Calculated properties

## trigonal NiTa2O6 (space group P321)
r2SCAN+U shifted to the HSE06 gap results
direct absorption edge (α = 1 μm⁻¹): 4.64 eV
calculated energy difference ΔE (absorption onset minus band gap): 0.27 eV
direct absorption edge (α = 10 μm⁻¹): 4.93 eV
coefficient of direct absorption for 589 nm light: 0.00 per μm
ideal solar cell efficiency η (thickness L = 0.5 μm, direct absorption): 0.0 %

## monoclinic YCrO3 (space group C2/c)
r2SCAN+U shifted to the HSE06 gap results
direct absorption edge (α = 1 μm⁻¹): 4.67 eV
calculated energy difference ΔE (absorption onset minus band gap): 0.46 eV
direct absorption edge (α = 10 μm⁻¹): 5.22 eV
coefficient of direct absorption for 589 nm light: 0.00 per μm
ideal solar cell efficiency η (thickness L = 0.5 μm, direct absorption): 0.0 %

## monoclinic RbYbP4O12 (space group P2_1/c)
r2SCAN shifted to the HSE06 gap results
direct absorption edge (α = 1 μm⁻¹): 5.04 eV
calculated energy difference ΔE (absorption onset minus band gap): 0.02 eV
direct absorption edge (α = 10 μm⁻¹): 11.36 eV
coefficient of direct absorption for 589 nm light: 0.00 per μm
ideal solar cell efficiency η (thickness L = 0.5 μm, direct absorption): 0.0 %

## monoclinic CaBrCl (space group P2_1/m)
r2SCAN+rVV10 shifted to the HSE06 gap results
direct absorption edge (α = 1 μm⁻¹): 6.44 eV
calculated energy difference ΔE (absorption onset minus band gap): 0.47 eV
direct absorption edge (α = 10 μm⁻¹): 6.78 eV
coefficient of direct absorption for 589 nm light: 0.00 per μm
ideal solar cell efficiency η (thickness L = 0.5 μm, direct absorption): 0.0 %

## KPbBrF2 (space group Cmcm)
r2SCAN shifted to the HSE06 gap + spin-orbit coupling results
direct absorption edge (α = 1 μm⁻¹): 4.78 eV
calculated energy difference ΔE (absorption onset minus band gap): 0.12 eV
direct absorption edge (α = 10 μm⁻¹): 4.83 eV
coefficient of direct absorption for 589 nm light: 0.00 per μm
ideal solar cell efficiency η (thickness L = 0.5 μm, direct absorption): 0.0 %

## triclinic C15H12ClN3O (space group P-1)
r2SCAN+rVV10 shifted to the HSE06 gap results
direct absorption edge (α = 1 μm⁻¹): 3.91 eV
calculated energy difference ΔE (absorption onset minus band gap): 0.07 eV
direct absorption edge (α = 10 μm⁻¹): 4.38 eV
coefficient of direct absorption for 589 nm light: 0.00 per μm
ideal solar cell efficiency η (thickness L = 0.5 μm, direct absorption): 0.1 %

## trigonal SrGe4O9 (space group P321)
r2SCAN shifted to the HSE06 gap results
direct absorption edge (α = 1 μm⁻¹): 5.34 eV
calculated energy difference ΔE (absorption onset minus band gap): 0.13 eV
direct absorption edge (α = 10 μm⁻¹): 6.20 eV
coefficient of direct absorption for 589 nm light: 0.00 per μm
ideal solar cell efficiency η (thickness L = 0.5 μm, direct absorption): 0.0 %